Calculated properties

When SrZn2In [F-43m] (keeping the SrMg2In lattice) is calculated with DFT-PBEsol, the min. optical phonon freq. at Γ (imag. as negative) is 30.09 1/cm.
When SrPdSn2 [Cmcm] is calculated with DFT-r2SCAN, the Sr 4d partial density of states at the Fermi level per eV per Sr atom is 0.34, the Pd 4d partial density of states at the Fermi level per eV per Pd atom is 0.23, the Sn 5s partial density of states at the Fermi level per eV per Sn atom is 0.051 and the Sn 5p partial density of states at the Fermi level per eV per Sn atom is 0.40.
We ran HSE06+SOC on n-type carriers in Ca2SnTe3 [Immm] and found that its largest ratio of power factor to scattering time at 300 K is 32 ×10¹⁰ W/(m K² s), its largest ratio of power factor to scattering time at 600 K is 82 ×10¹⁰ W/(m K² s) and its largest ratio of power factor to scattering time at 900 K is 120 ×10¹⁰ W/(m K² s).
When Sc4Ta2W2Co11 [R-3m] is calculated with DFT-r2SCAN, the net magnetization is 0.0 μ_B/atom.
When Y2Ga2Te [R-3m] is calculated with DFT-r2SCAN, the V/N is 24 A^3/atom.
We ran DFT-r2SCAN on the (101) facet of NdCr4Al8 [I4/mmm] (outermost layer a half layer of Al, subsurface NdCr2Al2) and found that its electron work function is 3.9 eV.
We ran r²SCAN+rVV10 on Tl2SnI4 [Cmmm] and found that its number of electrons in occupied 6s states per Tl atom is 2.0, its occupied Tl 6s band center relative to the valence band maximum is -4.32 eV, its number of electrons in occupied 6p states per Tl atom is 1.0, its number of electrons in occupied 5s states per Sn atom is 2.0, its occupied Sn 5s band center relative to the valence band maximum is -5.53 eV and its number of electrons in occupied 5p states per Sn atom is 1.6.
We ran PET-MAD-S 1.6 (machine-learned potential) on ordered In0.25Al0.25Ga0.5As0.25Sb0.75 [Pm] and found that its bulk modulus K is 50 GPa.
We ran N12 on silicon(IV) oxide [C2] and found that its min. optical phonon freq. at Γ (imag. as negative) is -25.46 1/cm.
When ZnV2O4 [Cm] is calculated with r²SCAN+U and HSE06, the frequency of the strongest IR mode is 439 1/cm, the absolute infrared intensity of the most intense band is 772 km/mol, the sum of infrared (IR) band intensities is 5895 km/mol and the highest polar LO phonon frequency is 731 1/cm.
When Pm-3m ErMg(100) on Cmcm MgTi2O5(001) is calculated with r²SCAN+rVV10, the shortest interatomic distance across the interface is 2.06 Å and the dipole-induced potential shift at the interface is -0.98 eV.
We ran DFT-r2SCAN on MoPd2Pt3 [Cmmm] and found that its Vzz(Mo) is 1.80 ×10²¹ V/m², its Mo quadrupolar coupling magnitude is 0.958 MHz, its frequency of the uppermost Mo NQR line is 0.257 MHz, its Vzz(Pd) is -4.52 ×10²¹ V/m² and its EFG asymmetry parameter η at the Pd site is 0.56.
We ran DFT-r2SCAN on In2BiP [I-42d] and found that its net magnetization is 0.0 μ_B/atom.
When the point defect N_B in Ga7BN8 [Cm] (in the growth limit that most favours this defect) is calculated with r²SCAN with HSE06 band edges, the formation energy (EF = Eg/2) is 6.21 eV.
We ran DFT-r2SCAN on BaPt4Zn6 [P-6m2] and found that its Vzz(Ba) is -3.41 ×10²¹ V/m², its EFG asymmetry parameter η at the Ba site is 0.00, its Ba quadrupolar coupling magnitude is 19.5 MHz and its frequency of the uppermost Ba NQR line is 9.73 MHz.
When electrons in In2Te3 [Imm2] is calculated with r²SCAN+SOC (remark: The undoped crystal's own electrons and holes change the coefficient by 10 μV/K or more up to 10¹⁹ per cm³ at 900 K, and the second set's often at heavier doping and lower temperature too. Those values hang on the gap, and on giving electrons and holes the same relaxation time. r2SCAN usually makes a gap too narrow. HSE06 gives these bands a gap of 0.86 eV), the Seebeck coefficient at 600 K and a carrier concentration of 1e+18 cm⁻³ is -394 uV/K, the Seebeck coefficient at 600 K and a carrier concentration of 1e+19 cm⁻³ is -246 uV/K, the Seebeck coefficient at 600 K and a carrier concentration of 1e+20 cm⁻³ is -174 uV/K and the Seebeck coefficient at 600 K and a carrier concentration of 1e+21 cm⁻³ is -79 uV/K.